Rb₂GeF₄ (Cmcm, orthorhombic) was studied in r2SCAN shifted to the HSE06 gap, where its onset of direct absorption at 1 per μm equals 3.91 eV, its calculated onset above band gap equals 0.13 eV, its onset of direct absorption at 10 per μm equals 3.91 eV, its direct absorption at 589 nm equals 0.00 per μm and its efficiency of an ideal solar cell 0.5 μm thick by direct absorption equals 0.1 %.
Within DFT-PBEsol, Mn₂FePtPd₂ intermetallic (P4mm, tetragonal) (+1.5% strain applied along the [110] axis) (remark: not the ground state) is found to have a density of states within about 0.2 eV of the Fermi level of 0.603 states/eV per atom, a spin polarisation near the Fermi level of -49.40 %, a largest spin moment on one atom of 3.807 μB, an energy relative to the unstrained cell of 1.392 meV/atom and a uniaxial stress, positive in tension of 2.181 GPa.
Within DFT-r2SCAN, Tl-1212 TlBa₂PrCu₂O₇ is found to have a shear modulus of 57.6 GPa, a Young's modulus of 148 GPa, a Poisson ratio of 0.28, a density of 7.43 g/cm³, a hydrostatic bulk modulus of 111 GPa and a universal anisotropy index of 0.18.
Al₇BN₈ (Cm, monoclinic) was studied in DFT-r2SCAN, where its bulk modulus equals 221 GPa.
Within DFT-r2SCAN, Ca₃Ge (calcium germanide) (Cmcm, orthorhombic) is found to have a formation energy of -0.46 eV/atom.
skutterudite LaRu₄Sb₁₂ was studied in r2SCAN+D3, where its elastic constant C33 equals 218 GPa, its elastic constant C44 equals 46.2 GPa and its elastic constant C66 equals 46.2 GPa.
Within DFT-r2SCAN, La₂ZnGe₂ (lanthanum zinc germanide) (C2/m, monoclinic) is found to have a magnetisation of 0.046 T and a spin polarisation at Fermi level of -23 %.
Within r2SCAN+rVV10, ScInSe₃ (scandium indium selenide) (I4₁/amd, tetragonal) is found to have a calculated least direct gap of 1.23 eV.